Within r2SCAN+rVV10, Cr4Se5Br2 (space group C2/m, No. 12) is found to have a conventional cell volume of 482.7 Å³, a number of formula units Z of 2 and a volume per atom of 21.94 Å³.
Within r2SCAN+rVV10, CdBe3Se4 (space group P21) is found to have a unit cell volume (32 atoms) of 619.5 Å³.
Within r2SCAN+U, GeVO4 (space group I-4) is found to have a unit cell volume (Z = 2) of 213.8 Å³.
Within PET-MAD-S 1.6 (machine-learned potential), YScSe2 (space group R-3m, No. 166) is found to have a unit-cell volume (hexagonal axes, 12 atoms) of 264.4 Å³.